Computed values

According to r2SCAN+rVV10, SrSn2Bi2 (space group #11) has an ε2 at 0.5 eV excluding the intraband (Drude) term of 61, an ε2 at 0.75 eV excluding the intraband (Drude) term of 61, an ε2 at 1 eV excluding the intraband (Drude) term of 55, an ε2 at 1.25 eV excluding the intraband (Drude) term of 48, an ε2 at 1.5 eV excluding the intraband (Drude) term of 42 and an ε2 at 2 eV excluding the intraband (Drude) term of 26. According to r2SCAN meta-GGA, MgZn2-type DyOs2 has an ε2 at 3 eV excluding the intraband (Drude) term of 20 and an ε2 at 5 eV excluding the intraband (Drude) term of 11. According to r2SCAN+rVV10, Sr2Y4Sb3N2 (space group #139) has an ε2 at 3 eV excluding the intraband (Drude) term of 9.2 and an ε2 at 5 eV excluding the intraband (Drude) term of 8.3. According to r2SCAN meta-GGA, Y3Sc3IrSi2 (space group #189) has an ε2 at 3 eV excluding the intraband (Drude) term of 11 and an ε2 at 5 eV excluding the intraband (Drude) term of 7.2. At the r2SCAN meta-GGA level, Mg2Rh5B3 (space group P4/mbm) shows an ε2 at 0.5 eV excluding the intraband (Drude) term of 53, an ε2 at 0.75 eV excluding the intraband (Drude) term of 41, an ε2 at 1 eV excluding the intraband (Drude) term of 29, an ε2 at 1.25 eV excluding the intraband (Drude) term of 17, an ε2 at 1.5 eV excluding the intraband (Drude) term of 15 and an ε2 at 2 eV excluding the intraband (Drude) term of 15. At the r2SCAN meta-GGA level, Y6InAl2 (space group #71) shows an ε2 at 0.5 eV excluding the intraband (Drude) term of 52, an ε2 at 0.75 eV excluding the intraband (Drude) term of 44, an ε2 at 1 eV excluding the intraband (Drude) term of 39, an ε2 at 1.25 eV excluding the intraband (Drude) term of 31, an ε2 at 1.5 eV excluding the intraband (Drude) term of 23 and an ε2 at 2 eV excluding the intraband (Drude) term of 14. According to r2SCAN meta-GGA, BaCu6Si2 (space group #123) has an ε2 at 3 eV excluding the intraband (Drude) term of 6.1 and an ε2 at 5 eV excluding the intraband (Drude) term of 6.2. At the r2SCAN meta-GGA level, ScCu2Ga2 (space group #129) shows an ε2 at 0.5 eV excluding the intraband (Drude) term of 46, an ε2 at 0.75 eV excluding the intraband (Drude) term of 43, an ε2 at 1 eV excluding the intraband (Drude) term of 29, an ε2 at 1.25 eV excluding the intraband (Drude) term of 21, an ε2 at 1.5 eV excluding the intraband (Drude) term of 14 and an ε2 at 2 eV excluding the intraband (Drude) term of 11.